Calculated properties

| Compound | Space group | Method | Result |
|---|---|---|---|
| AmIrH6 | R-3m | DFT (r2SCAN) | Am spin moment magnitude (with SOC) 5.52 Bohr magnetons; net spin moment μ_S from a spin-orbit calculation 5.87 μB per formula unit |
| Cs2UBr2Cl4 | I4/mmm | r²SCAN+U | U spin moment magnitude (with SOC) 1.73 Bohr magnetons; net spin moment μ_S from a spin-orbit calculation 1.88 μB per formula unit |
| Na3CmV2O8 | P2_1/c, #14 | DFT (r2SCAN) | Cm spin moment magnitude (with SOC) 6.18 Bohr magnetons |
| LaBiPuO2 | I4mm | DFT (r2SCAN) | Pu spin moment magnitude (with SOC) 4.09 Bohr magnetons |
| silver americium fluoride Ag3AmF7 | Cm, #8 | DFT (r2SCAN) | Am spin moment magnitude (with SOC) 4.43 Bohr magnetons; net spin moment μ_S from a spin-orbit calculation 4.84 μB per formula unit |
| sodium indium neptunium bromide NaIn2NpBr6 | R3, #146 | r²SCAN+U | Np spin moment magnitude (with SOC) 3.64 Bohr magnetons; net spin moment μ_S from a spin-orbit calculation 3.88 μB per formula unit |
| KAgFe2I8 | P-3 | r²SCAN+U+rVV10 | Fe spin moment magnitude (with SOC) 3.78 Bohr magnetons |
| potassium tantalum vanadium oxide KTaVO5 | C2/c, #15 | r²SCAN+U | V spin moment magnitude (with SOC) 0.72 Bohr magnetons |
| Mn5PdPt6 intermetallic | Immm, #71 | DFT (r2SCAN) | Pd spin moment magnitude (with SOC) 0.22 Bohr magnetons |
| MnFeSb6 | C2/m | r²SCAN+rVV10 | Mn spin moment magnitude (with SOC) 3.42 Bohr magnetons; Fe spin moment magnitude (with SOC) 0.30 Bohr magnetons; net spin moment μ_S from a spin-orbit calculation 3.01 μB per formula unit |
| WFeIr6 intermetallic | P4/mmm, #123 | DFT (r2SCAN) | Fe spin moment magnitude (with SOC) 3.40 Bohr magnetons |
| YAm6O12 | R-3 | DFT (r2SCAN) | Am spin moment magnitude (with SOC) 4.84 Bohr magnetons; net spin moment μ_S from a spin-orbit calculation 32.03 μB per formula unit |
| barium indium neptunium bromide BaInNpBr6 | P-31c, #163 | r²SCAN+U | Np spin moment magnitude (with SOC) 3.65 Bohr magnetons; net spin moment μ_S from a spin-orbit calculation 3.88 μB per formula unit |
| potassium thallium neptunium telluride K2TlNpTe4 | P2/m, #10 | r²SCAN+rVV10 | Np spin moment magnitude (with SOC) 3.33 Bohr magnetons |
| zinc chromium iridium oxide ZnCrIrO6 | P4_2nm, #102 | DFT (r2SCAN) | Cr spin moment magnitude (with SOC) 1.66 Bohr magnetons; Ir spin moment magnitude (with SOC) 0.35 Bohr magnetons |
| Rb2NaPuBr6 | P21/c | r²SCAN+U | Pu spin moment magnitude (with SOC) 4.65 Bohr magnetons; net spin moment μ_S from a spin-orbit calculation 4.86 μB per formula unit |